Calculated properties

Ga4N2AsSb (space group Pmm2) by HSE06 => unit cell volume (Z = 1) 147.5 Å³
SnCl2 (space group C2/m) by r2SCAN+rVV10 => unit cell volume (Z = 6) 486.9 Å³, volume per atom 27.05 Å³
In3Ga2As5 (space group Imm2) by PET-OMAD-S (machine-learned potential) => unit-cell volume 518.9 Å³, number of formula units Z 2, volume per atom 25.94 Å³
W2Au3P5 (space group Pmn21) by r2SCAN+rVV10 => unit cell volume (Z = 2) 319.6 Å³
K2SrOs2O7 (space group I4/mmm) by r2SCAN => cell volume 325.7 Å³, number of atoms in the cell 24
Li2NiMn(PO4)2 (space group P21/m) by r2SCAN+U => unit cell volume (28 atoms) 288.4 Å³
Na2Al2O(BO3)2 (space group P-31c) by r2SCAN => cell volume (Z = 2) 306.8 Å³
CaHgF4 (space group P4/mmm) by PBEsol => unit-cell volume 82.77 Å³, number of formula units Z 1
Co2GaGe (space group Fm-3m) by PET-OMat-S (machine-learned potential) => unit cell volume 195.5 Å³, number of atoms in the cell 16, volume per atom 12.22 Å³
Pd17Tl7 (space group P4/mmm) by r2SCAN => conventional cell volume 405.8 Å³, number of atoms in the cell 24, volume per atom 16.91 Å³
WPt3In2 (space group P4/mmm) by PBEsol => conventional cell volume 99.32 Å³, number of atoms in the cell 6
LiLaZrTiO6 (space group P2/m) by PBE => conventional cell volume (10 atoms) 126.6 Å³
Cs8AgAuBr6 (space group Immm) by HSE06 => volume of the unit cell 1631 Å³, number of formula units Z 2
CaPbTe2 (space group I41/amd) by r2SCAN+rVV10 => conventional cell volume 533.8 Å³, number of atoms in the cell 16
CdZn4S4Se (space group I-4m2) by r2SCAN => volume of the unit cell 425.2 Å³, number of formula units Z 2
TaMoS4 (space group Cm) by rVV10 => unit cell volume 229.7 Å³, number of atoms in the cell 12, volume per atom 19.15 Å³
CoNi2Al2 (space group I4/mmm) by PBEsol => cell volume V 112.4 Å³, number of atoms in the cell 10
Bi2PtO6 (space group P321) by r2SCAN+rVV10 => volume of the unit cell 364.2 Å³, number of formula units Z 3
PdNi2Sn (space group Fm-3m) by RPBE => cell volume (Z = 4) 233.7 Å³
ScInAlN3 (space group P3m1) by r2SCAN+rVV10 => volume of the unit cell (Z = 1) 64.48 Å³, volume per atom 10.75 Å³
TiCrNi2C2 (space group P-62m) by PBE => conventional cell volume (18 atoms) 168.7 Å³
Zr3Ti2Si3 (space group P63/mcm) by PET-OMAD-S (machine-learned potential) => unit cell volume (16 atoms) 273.4 Å³, volume per atom 17.09 Å³
Rb3YPu2Se6 (space group C2/m) by r2SCAN+rVV10 => unit-cell volume 749.5 Å³, number of atoms in the cell 24
InVO4 (space group Cmcm) by LAK => volume of the conventional unit cell (Z = 4) 331.4 Å³
LiMgPdSb (space group F-43m) by PBE => unit cell volume 290.7 Å³, number of formula units Z 4
ordered Ge0.5Si0.5O2 (space group P63) by PBE => unit cell volume (12 atoms) 204.3 Å³
VW8 (space group I4/mmm) by r2SCAN => unit cell volume (18 atoms) 281.2 Å³
CdSnN2 (space group I41/amd) by r2SCAN => unit cell volume (Z = 4) 207.8 Å³, volume per atom 12.99 Å³
SnSi5Ge4 (space group Imm2) by r2SCAN => unit cell volume 448.3 Å³, number of formula units Z 2, volume per atom 22.41 Å³
ordered Ga0.5In0.5N (space group R-3m) by PBEsol => volume of the unit cell (hexagonal axes, 12 atoms) 134.5 Å³
BaIrRh2In4 (space group C2/m) by r2SCAN => volume of the conventional unit cell 362.1 Å³, number of formula units Z 2, volume per atom 22.63 Å³
ordered CdS0.75Te0.25 (space group R3m) by LDA => conventional cell volume (hexagonal axes, 24 atoms) 632.2 Å³